{"formula": "scandium oxyfluoride (ScOF)", "sg": "Fdd2, no. 43", "xc": "DFT (r2SCAN)", "unit cell volume (Z = 16) [Å³]": 546.7}